| Compound | Symmetry | Functional | Remark | Magnetic moment [μB/formula unit] |
|---|---|---|---|---|
| Cs2BiCu3F11 | Cm | r²SCAN+U | - | 0.00 |
| rock-salt ThN | Fm-3m | r2SCAN | - | 0.00 |
| MnO2 | P4_2nm | PBE | - | 0.00 |
| ScGaO3 | C2/m | r2SCAN | - | 0.00 |
| Sc3VN4 | Cmmm | HSE06 | other calculations of this phase find no net moment | 1.99 |
| Rb2BaHgF6 | P2_1/c | r2SCAN | - | 0.00 |
| FeSc3O6 | R-3 | r²SCAN+U | - | 0.00 |
| GeSi2N4 | R-3 | r2SCAN | - | 0.00 |